Computed values

When tetragonal CN2Zn (I-42d) is calculated with r2SCAN, the highest vibration at Γ, without the longitudinal shift is 2107 cm⁻¹, the strongest Raman line between 700 and 1400 cm⁻¹ is 1344 cm⁻¹, the scattering efficiency of the strongest Raman line between 700 and 1400 cm⁻¹ is 212.5 10⁻⁹ per cm and steradian, the share of the strongest Raman line between 700 and 1400 cm⁻¹ in the spectrum's area is 56 % and the scattering efficiency of all the Raman lines between 700 and 1400 cm⁻¹, longitudinal ones aside is 238.1 10⁻⁹ per cm and steradian.